Computed values

r2SCAN with spin–orbit coupling gives valence-band holes in Rb2SiAs2 [No. 72] a thermoelectric power (TEP) at 600 K with doping of 1e+18 per cubic centimetre of 619 μV/K, a thermoelectric power (TEP) at 600 K with doping of 1e+19 per cubic centimetre of 422 μV/K, a thermoelectric power (TEP) at 600 K with doping of 1e+20 per cubic centimetre of 234 μV/K and a thermoelectric power (TEP) at 600 K with doping of 1e+21 per cubic centimetre of 82 μV/K.

HSE06 with spin–orbit coupling predicts that conduction electrons in GaGeF5 [No. 71] has a thermoelectric power (TEP) at 600 K with doping of 1e+18 per cubic centimetre of -630 μV/K, a thermoelectric power (TEP) at 600 K with doping of 1e+19 per cubic centimetre of -432 μV/K, a thermoelectric power (TEP) at 600 K with doping of 1e+20 per cubic centimetre of -241 μV/K and a thermoelectric power (TEP) at 600 K with doping of 1e+21 per cubic centimetre of -82 μV/K.

r2SCAN with spin–orbit coupling predicts that valence-band holes in CaMgNiH4 [No. 198] has a thermoelectric power (TEP) at 600 K with doping of 1e+18 per cubic centimetre of 807 μV/K, a thermoelectric power (TEP) at 600 K with doping of 1e+19 per cubic centimetre of 608 μV/K, a thermoelectric power (TEP) at 600 K with doping of 1e+20 per cubic centimetre of 410 μV/K and a thermoelectric power (TEP) at 600 K with doping of 1e+21 per cubic centimetre of 212 μV/K.

HSE06 with spin–orbit coupling gives valence-band holes in ordered Ga0.25Al1.75O3 [No. 148] a thermoelectric power (TEP) at 600 K with doping of 1e+18 per cubic centimetre of 803 μV/K, a thermoelectric power (TEP) at 600 K with doping of 1e+19 per cubic centimetre of 605 μV/K, a thermoelectric power (TEP) at 600 K with doping of 1e+20 per cubic centimetre of 406 μV/K and a thermoelectric power (TEP) at 600 K with doping of 1e+21 per cubic centimetre of 208 μV/K.

r2SCAN with spin–orbit coupling gives valence-band holes in ZnSe [No. 160] a thermoelectric power (TEP) at 600 K with doping of 1e+18 per cubic centimetre of 592 μV/K, a thermoelectric power (TEP) at 600 K with doping of 1e+19 per cubic centimetre of 395 μV/K, a thermoelectric power (TEP) at 600 K with doping of 1e+20 per cubic centimetre of 209 μV/K and a thermoelectric power (TEP) at 600 K with doping of 1e+21 per cubic centimetre of 75 μV/K.

HSE06 with spin–orbit coupling predicts that conduction electrons in In2Se2S [No. 109] has a thermoelectric power (TEP) at 600 K with doping of 1e+18 per cubic centimetre of -405 μV/K, a thermoelectric power (TEP) at 600 K with doping of 1e+19 per cubic centimetre of -215 μV/K and a thermoelectric power (TEP) at 600 K with doping of 1e+20 per cubic centimetre of -73 μV/K.

HSE06 with spin–orbit coupling gives electrons in δ′-SrSiO3 [P21/c] a thermoelectric power (TEP) at 600 K with doping of 1e+18 per cubic centimetre of -476 μV/K, a thermoelectric power (TEP) at 600 K with doping of 1e+19 per cubic centimetre of -281 μV/K and a thermoelectric power (TEP) at 600 K with doping of 1e+20 per cubic centimetre of -113 μV/K.

HSE06 with spin–orbit coupling gives valence-band holes in In(NO3)3 [No. 9] (remark: The holes are so heavy that they may hop rather than move in bands, which the calculation assumes) a thermoelectric power (TEP) at 600 K with doping of 1e+18 per cubic centimetre of 756 μV/K, a thermoelectric power (TEP) at 600 K with doping of 1e+19 per cubic centimetre of 558 μV/K, a thermoelectric power (TEP) at 600 K with doping of 1e+20 per cubic centimetre of 358 μV/K and a thermoelectric power (TEP) at 600 K with doping of 1e+21 per cubic centimetre of 150 μV/K.